DFT results

tetragonal SnTe2 (I4/mmm)
functional: r2SCAN+rVV10
tin 5s density of states at the Fermi energy per eV per tin atom: 0.23
tin 5p density of states at the Fermi energy per eV per tin atom: 0.15
tellurium 5s density of states at the Fermi energy per eV per tellurium atom: 0.019
tellurium 5p density of states at the Fermi energy per eV per tellurium atom: 0.71

tetragonal Ru2ZnGa2 (P4/mbm)
functional: r2SCAN
per-atom electron population of the occupied Ga(4p) states: 2.1
occupied Ga 4p band centre relative to EF: -3.73 eV